First-principles data

compound, space group, functional, result
monoclinic LiO2Y, -, r2SCAN, mean phonon frequency (Li) 395 cm-1; mean phonon frequency (Y) 201 cm-1; mean phonon frequency (O) 391 cm-1
K2Li14Pb3O14, Immm, r2SCAN, mean phonon frequency (K) 91 cm-1; mean phonon frequency (Li) 443 cm-1; mean phonon frequency (Pb) 137 cm-1; mean phonon frequency (O) 373 cm-1
O6RhSmSr3, R-3c, r2SCAN, mean phonon frequency (Sr) 143 cm-1; mean phonon frequency (Sm) 158 cm-1; mean phonon frequency (Rh) 246 cm-1; mean phonon frequency (O) 380 cm-1
LuCrO3, Pnma, r2SCAN+U, mean phonon frequency (Lu) 131 cm-1; mean phonon frequency (Cr) 332 cm-1; mean phonon frequency (O) 457 cm-1
BiCa2InO6, R-3, r2SCAN, mean phonon frequency (Ca) 200 cm-1; mean phonon frequency (Bi) 163 cm-1; mean phonon frequency (In) 175 cm-1; mean phonon frequency (O) 380 cm-1
Li4O18, P2_1/c, r2SCAN, mean phonon frequency 338 cm-1; Debye temperature of the mean phonon frequency 649 K; widest phonon gap 656 cm-1; zero point energy 62.9 meV/atom; isochoric specific heat at 298 K 1.39 J/(g K)
NSeTa, R-3m, r2SCAN+rVV10, mean phonon frequency 296 cm-1; Debye temperature of the mean phonon frequency 568 K; widest phonon gap 169 cm-1; zero point energy 55.0 meV/atom; isochoric specific heat at 298 K 0.223 J/(g K)
Ag3Hg2In3Te8, P-4, r2SCAN+rVV10, mean phonon frequency (Ag) 79 cm-1; mean phonon frequency (Hg) 58 cm-1; mean phonon frequency (In) 114 cm-1; mean phonon frequency (Te) 109 cm-1
As2BaCaMg, Cmc2_1, r2SCAN+rVV10, mean phonon frequency (Ba) 81 cm-1; mean phonon frequency (Ca) 175 cm-1; mean phonon frequency (Mg) 239 cm-1; mean phonon frequency (As) 135 cm-1
CaMg2O7Ti2, Cmc2_1, r2SCAN, mean phonon frequency (Ca) 228 cm-1; mean phonon frequency (Mg) 304 cm-1; mean phonon frequency (Ti) 306 cm-1; mean phonon frequency (O) 430 cm-1
MgMn3O7, R-3, r2SCAN+U, mean phonon frequency (Mg) 324 cm-1; mean phonon frequency (Mn) 346 cm-1; mean phonon frequency (O) 494 cm-1
Mg2HfZrN4, P2/m, r2SCAN, mean phonon frequency (Mg) 284 cm-1; mean phonon frequency (Hf) 152 cm-1; mean phonon frequency (Zr) 220 cm-1; mean phonon frequency (N) 496 cm-1